Simulation summary

compound, symmetry, theory, computed gap of one spin [eV]
NpPaK₂Te₄, "P2/m, monoclinic", HSE06, 2.31